Computed values

In3CdBi [P21/m] was studied in HSE06, where its unit-cell volume (Z = 2) equals 272.1 Å³ and its volume per atom equals 27.21 Å³.
Ni4FeO5 [C2/m] was studied in r2SCAN+U, where its unit-cell volume equals 187.2 Å³ and its number of atoms in the cell equals 20.
Within PET-OMat-S (machine-learned potential), Sn2Cd3S2Se3 [R3m] is found to have a unit-cell volume (hexagonal axes) of 724.9 Å³ and a number of atoms in the cell of 30.
Within PBE, Al4AsSb3 [P-4m2] is found to have a unit-cell volume (8 atoms) of 227.9 Å³.